We ran HSE06 on Mn2LiIO6 [R3, No. 146] and found that its lowest optical phonon at the zone centre (negative if imaginary) is 96.21 cm⁻¹.

When HfNb2N [P4/nmm] is calculated with PET-OMat-S (machine-learned potential), the lowest optical phonon at the zone centre (negative if imaginary) is 67.56 cm⁻¹.